When rhombohedral BaTl$_2$Te$_2$ (space group R-3m) (temperature: 300) is calculated with Boltzmann equation in the hybrid HSE06+D3, the orientationally averaged κ$_{ph}$ at T = 300 K from the BTE with HSE06 force constants is 0.92 W m-1 K-1, the smallest principal value of the HSE06 BTE lattice thermal conductivity tensor at 300 K is 0.87 W m-1 K-1, the κ$_L$,max/κ$_L$,min at 300 K (HSE06, BTE) is 1.16, the average fractional linewidth Γ/ω at T = 300 K from the HSE06 phonon BTE is 4.40 % and the wave-like tunneling fraction of κ$_L$ at 300 K from the Boltzmann transport equation with HSE06 is 12.00 %.
We ran Boltzmann equation in the hybrid HSE06 on zircon-type VLuO$_4$ (temperature: 300) and found that its orientationally averaged κ$_{ph}$ at T = 300 K from the BTE with HSE06 force constants is 6.44 W m-1 K-1, its smallest principal value of the HSE06 BTE lattice thermal conductivity tensor at 300 K is 5.97 W m-1 K-1, its κ$_L$,max/κ$_L$,min at 300 K (HSE06, BTE) is 1.24, its average fractional linewidth Γ/ω at T = 300 K from the HSE06 phonon BTE is 2.27 % and its wave-like tunneling fraction of κ$_L$ at 300 K from the Boltzmann transport equation with HSE06 is 4.80 %. When it is measured, the thermal conductivity is 9.77 W/(m K) (zircon type, along c).
When MgHg2CdTe4 (space group I-42m) (temperature: 300) is calculated with Boltzmann equation in the hybrid HSE06, the orientationally averaged κ$_{ph}$ at T = 300 K from the BTE with HSE06 force constants is 1.26 W m-1 K-1, the smallest principal value of the HSE06 BTE lattice thermal conductivity tensor at 300 K is 1.06 W m-1 K-1, the κ$_L$,max/κ$_L$,min at 300 K (HSE06, BTE) is 1.29, the average fractional linewidth Γ/ω at T = 300 K from the HSE06 phonon BTE is 3.81 % and the wave-like tunneling fraction of κ$_L$ at 300 K from the Boltzmann transport equation with HSE06 is 5.82 %.